DFT results

formula & symmetry & method & result \\
\hline
Ga$_4$Pt$_4$Sc$_3$ & Immm & r2SCAN & electrons per atom (filled shells, Sc 3d) 1.7; band centre from the Fermi level (filled shells, Sc 3d) -2.53 eV; electrons per atom (filled shells, Pt 5d) 9.0; band centre from the Fermi level (filled shells, Pt 5d) -3.87 eV; electrons per atom (filled shells, Ga 4s) 1.2; band centre from the Fermi level (filled shells, Ga 4s) -6.92 eV \\
AlCu$_3$Sc$_4$ & P4/mmm & r2SCAN & electrons per atom (filled shells, Sc 3d) 1.9; band centre from the Fermi level (filled shells, Sc 3d) -1.86 eV; electrons per atom (filled shells, Cu 3d) 9.7; band centre from the Fermi level (filled shells, Cu 3d) -3.29 eV; electrons per atom (filled shells, Al 3p) 2.9; band centre from the Fermi level (filled shells, Al 3p) -2.15 eV \\
BaNiSe$_2$O$_6$ & C2/c & r2SCAN+U & electrons per atom (filled shells, Ba 5p) 6.0; band centre from the valence band top (filled shells, Ba 5p) -10.48 eV; electrons per atom (filled shells, Ni 3d) 8.2; band centre from the valence band top (filled shells, Ni 3d) -3.12 eV; electrons per atom (filled shells, Se 4p) 2.1; band centre from the valence band top (filled shells, Se 4p) -5.18 eV \\
Ni$_{12}$TaGe$_3$ & P4/mmm & r2SCAN & electrons per atom (filled shells, Ge 4p) 3.1; band centre from the Fermi level (filled shells, Ge 4p) -5.10 eV \\